Computed values

Crystal & Symmetry & System & Functional & Remark & Defect formation energy at mid-gap [eV] \\
\hline
AgIn5Se8 & #111 & In vacancy (V_In), 1b (0.5 0.5 0.5), allowed μi giving the lowest defect E_form & r2SCAN+rVV10 with HSE06 band edges & further charges may be stable & 1.70 \\
Ta2Pt3Se8 & Pbam & V on Ta's site, in the growth that favours it most & r2SCAN with HSE06 band edges & - & 0.41 \\
ordered Mg0.8Hg0.2S & #160 & antisite S on the Hg sublattice (S_Hg), under the most favorable growth conditions for the defect & r2SCAN with HSE06 band edges & further charges may be stable & 1.70 \\
ordered Ga0.5Al0.5Sb & #160 & antisite Ga on the Al sublattice (Ga_Al), under the most favorable growth conditions for the defect & r2SCAN+rVV10 with HSE06 band edges & - & -0.03 \\
ordered Sc0.25Ga0.75N & #8 & Mg dopant on a Ga site (Mg_Ga), at (0.24, 0, 0.9) on Wyckoff site 2a, growth optimized to form this defect & r2SCAN with HSE06 band edges & - & 0.74 \\
tetragonal YSF & - & F interstitial (F_i), under the most favorable growth conditions for the defect & r2SCAN with HSE06 band edges & - & 2.63 \\
AgCuAl2Se4 & #121 & F dopant on a Se site (F_Se), under the most favorable growth conditions for the defect & r2SCAN with HSE06 band edges & - & 2.04 \\
Ti3Sn7O20 & #65 & Cl dopant on an O site (Cl_O), 8o site at fractional coordinates 0.2, 0, 0.3, growth conditions minimizing the defect's formation energy & r2SCAN with HSE06 band edges & further charges may be stable & 1.67 \\
Al2(CN2)3 & R-3c & S on N's site, in equilibrium with the phases into which the crystal would decompose & r2SCAN with HSE06 band edges & - & 2.19 \\
Li3DySb2 & #164 & Mg dopant on a Dy site (Mg_Dy), under the most favorable growth conditions for the defect & r2SCAN with HSE06 band edges & - & 0.44 \\
Hf3GeO8 & #121 & interstitial H (H_i), under the most favorable growth conditions for the defect & r2SCAN with HSE06 band edges & further charges may be stable & 1.51 \\
K4Er3ScO8 & #166 & Ba dopant on a K site (Ba_K), Wyckoff site 9e at 0.5, 0, 0, growth conditions giving the lowest defect formation energy & r2SCAN with HSE06 band edges & further charges may be stable & -0.28 \\
C11H13ClN2O2 & #4 & S dopant on an O site (S_O), 2a site (0.41, 0.21, 0.93), in equilibrium with the host's decomposition products & r2SCAN+rVV10 with HSE06 band edges & further charges may be stable & 0.82 \\
Li3NbO4 & #13 & Li vacancy (V_Li), Wyckoff 2f, x = 0.5, y = 0.87, z = 0.25, most favourable chemical potentials for this defect & r2SCAN with HSE06 band edges & further charges may be stable & 0.35 \\
ordered Hg0.5Cd0.5S & #31 & Cd interstitial (Cd_i), under the most favorable growth conditions for the defect & r2SCAN+rVV10 with HSE06 band edges & further charges may be stable & 1.04 \\
Hg2P2Se6 & C2/c & Cl on Se's site, site 8f at 0.21 0.11 0.16, in the growth that favours it most & r2SCAN+rVV10 with HSE06 band edges & - & 0.58 \\